Within r2SCAN, YCrRh4Ga2 [P4/mmm] is found to have an electrons per atom (filled shells, Y 4d) of 2.2, a band centre from the Fermi level (filled shells, Y 4d) of -3.14 eV, an electrons per atom (filled shells, Cr 3d) of 4.8, a band centre from the Fermi level (filled shells, Cr 3d) of -2.03 eV, an electrons per atom (filled shells, Rh 4d) of 8.4 and a band centre from the Fermi level (filled shells, Rh 4d) of -2.72 eV.